Q: What does LDA give for ordered Sn0.25Ge0.75 (P-4m2)?
A: The atomic volume is 25.4 Å^3/atom.

Q: What does r2SCAN give for Sc3TiAs2S2 (P4/mmm)?
A: The atomic volume is 18.6 Å^3/atom.